Calculated properties

When Ti6Nb17MoO36 [P1] is calculated with r2SCANh (remark: the magnetic order is undecided), the total magnetic moment per atom is 0.02 μB/atom.
We ran DFT (r2SCAN) on NbRh4Si2 [P42/mnm] and found that its total magnetic moment per atom is 0.00 μB/atom.
When V2MnRu3 [P4/mmm] is calculated with DFT (r2SCAN) (remark: not the ground state), the total magnetic moment per atom is 0.77 μB/atom.
We ran DFT (r2SCAN) on La3O4 [P-3m1] and found that its total magnetic moment per atom is 0.00 μB/atom.
When Al2Ge3O9 [P-1] is calculated with DFT (r2SCAN), the total magnetic moment per atom is 0.00 μB/atom.
When NbNi2As3 [Pnma] is calculated with r2SCAN+rVV10, the total magnetic moment per atom is 0.00 μB/atom.
We ran DFT (r2SCAN) on Ti2CrNi [P4/mmm] and found that its total magnetic moment per atom is 0.15 μB/atom.
We ran r2SCAN+rVV10 on La4Rh3Bi8 [P-4m2] and found that its total magnetic moment per atom is 0.06 μB/atom.
We ran DFT (r2SCAN) on Pt2SnSb [Pmmn] and found that its total magnetic moment per atom is 0.00 μB/atom.
We ran DFT (r2SCAN) on ScHfFeIr [F-43m] and found that its total magnetic moment per atom is 0.00 μB/atom.
We ran r2SCAN+rVV10 on Na3GdBr6 [P21/c] and found that its total magnetic moment per atom is 0.70 μB/atom.
When SrCdInSb2 [R-3m] is calculated with r2SCAN+rVV10, the total magnetic moment per atom is 0.00 μB/atom.
When L12 Fe3Ga [Pm-3m] is calculated with r2SCAN+SOC, the total magnetic moment per atom is 1.82 μB/atom.
When PrCoSi [P4/nmm] is calculated with HISS (remark: doubtful: the cells may be in different spin or electronic states, so their differences needn't come from the stated change), the total magnetic moment per atom is 0.72 μB/atom.
When VTe2 (vanadium ditelluride) [C2/m] is calculated with r2SCAN+rVV10, the total magnetic moment per atom is 0.47 μB/atom.
When Ti20CrAl11 [P4/mmm] is calculated with DFT (r2SCAN), the total magnetic moment per atom is 0.00 μB/atom.